Calculated properties

Q: What does rev-vdW-DF2 give for InCrHf2 [P4/mmm]?
A: The computed band gap is 0.0 eV.

Q: What does DFT (r2SCAN) give for Cu3Y2Si [Pmm2]?
A: The computed band gap is 0.0 eV.

Task: estimate the evGW0@PBEsol result for C2N2Te3 [Pnma].
Answer: computed band gap 3.0 eV

Task: estimate the hybrid DFT (HSE06) result for MnK2O3 [Cmcm].
Answer: computed band gap 2.8 eV

Task: estimate the DFT (r2SCAN) result for ZrPdGe [Pnma].
Answer: computed band gap 0.0 eV

Task: estimate the hybrid DFT (HSE06) result for CrCmTeO6 [P-31c].
Answer: computed band gap 4.1 eV

Task: estimate the r²SCAN+rVV10 result for Hf2O2F6 [Cmmm].
Answer: computed band gap 2.9 eV

Q: What does hybrid DFT (HSE06) give for a random alloy of Hg0.486Zn0.514Te [F-43m]?
A: The computed band gap is 1.0 eV.

Task: estimate the hybrid DFT (HSE06) result for Pb2In4RhLa2 [I4/mmm] (fixed La2RhIn4Ge2 cell).
Answer: computed band gap 0.0 eV

Task: estimate the DFT (LDA) result for GaAlZr4 [I422].
Answer: computed band gap 0.0 eV

Task: estimate the hybrid DFT (HSE06) result for CsRb3K2F6 [C2/m].
Answer: computed band gap 7.6 eV

Q: What does r²SCAN+SOC give for MoTi3C4 [R-3m]?
A: The computed band gap is 0.0 eV.

Q: What does hybrid DFT (HSE06) give for KHI [R3m]?
A: The computed band gap is 5.5 eV.

Task: estimate the hybrid DFT (HSE06) result for KNd2CuS4 [Cmcm] (remark: 4f levels left out).
Answer: computed band gap 1.9 eV

Task: estimate the DFT (r2SCAN) result for tau-boride Al3Co20B6.
Answer: computed band gap 0.0 eV

Task: estimate the OFR2 result for Ti4TaCu3 [P4/mmm].
Answer: computed band gap 0.0 eV

Q: What does HISS+SOC give for the (100) surface of Nb2Pd [Fmmm] (7.2 Å film)?
A: The computed band gap is 0.0 eV.

Task: estimate the hybrid DFT (HSE06) result for AlIn3F6 [Fm-3m].
Answer: computed band gap 3.0 eV

Task: estimate the DD-RSH-CAM result for Mg2SeTe [Cm] (Cm order).
Answer: computed band gap 3.3 eV

Task: estimate the rev-vdW-DF2 result for Hf3SSe5 [Cm].
Answer: computed band gap 0.4 eV

Q: What does r²SCAN+rVV10 give for BiCu2BaSb [P4/nmm]?
A: The computed band gap is 0.0 eV.

Q: What does hybrid DFT (HSE06) give for the (010) surface of Cd2STe [Pmc21] (d_slab = 7.5 Å)?
A: The computed band gap is 1.7 eV.

Q: What does HSE06+D3(BJ) give for TiZrHfTeO5 [P1]?
A: The computed band gap is 2.6 eV.

Task: estimate the optB88-vdW result for Zn3SeTe2 [Pmm2].
Answer: computed band gap 0.8 eV

Q: What does hybrid DFT (HSE06) give for LiVSeS [P63mc]?
A: The computed band gap is 1.4 eV.

Task: estimate the hybrid DFT (HSE06) result for SrGe2B2O8 [Pnma].
Answer: computed band gap 5.9 eV

Task: estimate the DFT (r2SCAN) result for TlRb3O3 [P21/c].
Answer: computed band gap 1.9 eV

Task: estimate the DFT (r2SCAN) result for MnSe [P-3m1] ((0001)-plane biaxial strain: +2%).
Answer: computed band gap 1.6 eV
As measured, unstrained MnSe (NaCl type, Fm-3m) has a band gap of 2.5 eV.

Task: estimate the HSE06+D3(BJ) result for Sn2VHfS8 [P3m1] ((0001)-plane biaxial strain: +1%) (remark: doubtful).
Answer: computed band gap 0.4 eV

Task: estimate the hybrid DFT (HSE06) result for the (100) surface of Co3B [Pnma] (d_slab = 5.1 Å).
Answer: computed band gap 0.0 eV
As measured, bulk Co3B (Pnma) has a band gap of 0 eV (a metal, no gap).

Task: estimate the DFT (r2SCAN) result for AuPd5Ti2 [Pbam].
Answer: computed band gap 0.0 eV

Q: What does DFT (r2SCAN) give for In2Nb3TaC2 [P3m1]?
A: The computed band gap is 0.0 eV.